monoclinic Cs₆Fe₂O₅ (space group #8); r²SCAN+U+rVV10; total magnetic moment per formula unit: 0.00 μB
hexagonal YFe₃NiC (space group #191); DFT (PBE) (remark: another spin order may be lower); total magnetic moment per formula unit: 4.87 μB
ThAs (space group P63/mmc); r2SCAN meta-GGA; total magnetic moment per formula unit: 0.00 μB
Hf3ON2 (space group R-3m); r2SCAN meta-GGA; total magnetic moment per formula unit: 0.00 μB
CaPoO3 (space group Pnma); r2SCAN meta-GGA; total magnetic moment per formula unit: 0.00 μB
Rb2MgHfS4 (space group C2); HSEsol; total magnetic moment per formula unit: 0.00 μB
orthorhombic Mn₂Ni (space group #62); r2SCAN meta-GGA; total magnetic moment per formula unit: 0.00 μB
HfTiZr4Ga4 (space group P4/m); BLYP; total magnetic moment per formula unit: 0.00 μB
cubic Pt₄HgSn₇ (space group #215); BEEF-vdW; total magnetic moment per formula unit: 0.00 μB
NbCo2Pt (space group Fm-3m); TM (remark: another spin order may be lower); total magnetic moment per formula unit: 2.67 μB
orthorhombic RuMo₇S₁₆ (space group #38); r²SCAN+rVV10; total magnetic moment per formula unit: 0.00 μB
orthorhombic TlAuF₄ (space group #71); r2SCAN meta-GGA; total magnetic moment per formula unit: 0.00 μB
trigonal Li₃Zn (space group #164); DFT-LDA; total magnetic moment per formula unit: 0.00 μB
orthorhombic LiAlTe₂ (space group #33); HSE06 hybrid DFT; total magnetic moment per formula unit: 0.00 μB
FeCo2Si (space group Fm-3m); DFT (PBEsol); total magnetic moment per formula unit: 5.32 μB
tetragonal RbMnBi (space group #129); HSE06 hybrid DFT; total magnetic moment per formula unit: 0.00 μB
orthorhombic Dy₃SnSe₂ (space group #71); r²SCAN+rVV10 (remark: 4f moments left out); total magnetic moment per formula unit: 0.00 μB
monoclinic BaCuSnF₆ (space group #5); MS2 (remark: another spin order may be lower); total magnetic moment per formula unit: 1.00 μB
SnMo2F8 (space group P-1); r2SCAN meta-GGA; total magnetic moment per formula unit: 0.00 μB
orthorhombic ZrTiRh (space group #38); r2SCAN meta-GGA; total magnetic moment per formula unit: 0.00 μB
orthorhombic Th₄NSe₃ (space group #65); r2SCAN meta-GGA; total magnetic moment per formula unit: 0.00 μB
Co2Sc3F15 (space group Pmm2); r²SCAN+U; total magnetic moment per formula unit: 0.00 μB
trigonal La₃TiAl₂O₉ (space group #164); r2SCAN meta-GGA (remark: another spin order may be lower); total magnetic moment per formula unit: 0.98 μB
TaVZr2Se8 (space group P-1); rVV10 (remark: another spin order may be lower); total magnetic moment per formula unit: 1.87 μB